Calculated properties

filled skutterudite CeOs4P12 / PBEsol / net moment per formula unit 0.00 μB
Mn4O5(OH)3 (No. 1) / r2SCAN+U / total spin moment 15.0 μB/formula unit
MnHg3Se4 (No. 111) / r2SCAN+rVV10 / magnetic moment 0.00 μB per formula unit
NbFeNiGa (I-4m2) / r2SCAN+rVV10 (remark: other calculations of this phase find no net moment) / total magnetization 2.00 μB per formula unit
cubic SrCl2 / r²SCAN / total magnetic moment per formula unit 0.00 μB
CoTiVO4 (No. 8) / PBEsol (remark: another spin order may be lower) / total magnetic moment 0.58 μB per formula unit
MnCoGe (No. 63) / N12 (remark: another spin order may be lower) / net magnetic moment 3.18 μB per formula unit
FeCo2Rh (I-4m2) / HSE06 (remark: doubtful: it relaxed to a cell whose proportions differ from the given one's by over 8%; another spin order may be lower) / total magnetic moment 8.18 μB/formula unit